{"formula": "V₃C₂", "sg": "R3̄c, rhombohedral", "xc": "DFT (r2SCAN)", "highest phonon energy [meV]": 89}
{"formula": "ScSi₃", "sg": "Cmcm, orthorhombic", "xc": "DFT (r2SCAN)", "highest phonon energy [meV]": 56}